Simulation summary

| Crystal | Space group | Method | Result |
|---|---|---|---|
| Hg2TeS | Ima2 | PBEsol | volume of the conventional unit cell 392.1 Å³; number of formula units Z 4; volume per atom 24.50 Å³ |
| C10H8N6 | P2_1/c | rVV10 | cell volume (Z = 2) 464.4 Å³ |
| BaCaTi2O6 | P4/mmm | rVV10 | unit cell volume 124.3 Å³; number of atoms in the cell 10 |
| HfS2 | P-6m2 | rev-vdW-DF2 | cell volume V 202.6 Å³; number of atoms in the cell 9 |
| KZrTe2 | R3m | MACE-MPA-0 (machine-learned potential) | volume of the conventional unit cell (hexagonal axes) 386.9 Å³; number of atoms in the cell 12; volume per atom 32.24 Å³ |
| PdPtCoFe9 | Pm | PBEsol | conventional cell volume 143.9 Å³; number of atoms in the cell 12 |
| Ga3In5Mg3 | P-62m | r2SCAN | cell volume V (11 atoms) 253.3 Å³ |
| marcasite iron ditelluride | - | r2SCAN | cell volume (6 atoms) 127.0 Å³ |
| NpOF2 | P6_3/mmc | r²SCAN+rVV10 | conventional cell volume 95.04 Å³; number of formula units Z 2 |
| Rh4YCa | F-43m | r2SCAN | conventional cell volume 421.2 Å³; number of formula units Z 4 |
| Al3Ga2InP6 | Cm | GFN1-xTB (tight binding) | cell volume V 537.2 Å³; number of formula units Z 2 |
| Ti3Zr2Ge4 | P2_1/c | r2SCAN | unit cell volume 307.1 Å³; number of atoms in the cell 18 |
| Sn2Au2Sr | P2_1/m | PBEsol | unit cell volume (10 atoms) 246.2 Å³ |
| Ag2Cs3Cl3I2 | I4/mmm | r2SCAN | volume of the conventional unit cell (Z = 2) 832.1 Å³; volume per atom 41.61 Å³ |
| Cs2ICl | I4/mmm | r²SCAN+rVV10 | conventional cell volume 658.6 Å³; number of formula units Z 4 |
| SnCdMgGeO6 | R3 | PBEsol | unit cell volume (hexagonal axes) 330.2 Å³; number of formula units Z 3 |
| C6H18N4O6 | P2_1/c | r²SCAN+rVV10 | unit cell volume 548.8 Å³; number of atoms in the cell 68 |
| Nb3TiTe3I5 | Cm | r²SCAN+rVV10 | unit-cell volume (24 atoms) 702.0 Å³; volume per atom 29.25 Å³ |
| Pa2BaF11 | Ibam | r2SCAN | cell volume V (Z = 4) 1131 Å³ |
| cesium tetrafluorobromate (CsBrF4) | I4/mcm | HSE06 | unit-cell volume 558.2 Å³; number of formula units Z 4; volume per atom 23.26 Å³ |
| GaAl2BN4 | P3m1 | r2SCAN | volume of the unit cell (8 atoms) 76.62 Å³ |
| Zn3MgO4 | R3m | LDA | cell volume (hexagonal axes) 277.5 Å³; number of formula units Z 3 |
| Sn7Ge3Si2 | P3m1 | PBE | volume of the conventional unit cell (Z = 1) 363.8 Å³ |
| palladium (Pd) | Fm-3m | LDA | unit cell volume 56.62 Å³; number of atoms in the cell 4; volume per atom 14.16 Å³ |
| BiGaO3 | Pmc21 | r2SCAN | cell volume 259.4 Å³; number of atoms in the cell 20 |
| NaB3O5 | P21/c | SCAN | volume of the conventional unit cell (108 atoms) 1179 Å³ |
| MgCdVO4 | Cm | OFR2 | unit cell volume (Z = 2) 170.8 Å³; volume per atom 12.20 Å³ |
| InSnTe2 | R-3m | r²SCAN+rVV10 | unit cell volume (hexagonal axes) 367.6 Å³; number of formula units Z 3 |
| MnPbF5 | C2/c | PBE+U | unit cell volume 481.9 Å³; number of atoms in the cell 28 |
| NiPd2Co | R3m | EAM (force field) | volume of the conventional unit cell (hexagonal axes, Z = 6) 316.4 Å³; volume per atom 13.18 Å³ |
| CuPd6Mn2 | Fmmm | r2SCAN | unit cell volume (36 atoms) 520.2 Å³ |
| Sn2HgMgCu4Se4Te4 | Amm2 | PBEsol | unit cell volume 850.9 Å³; number of formula units Z 2 |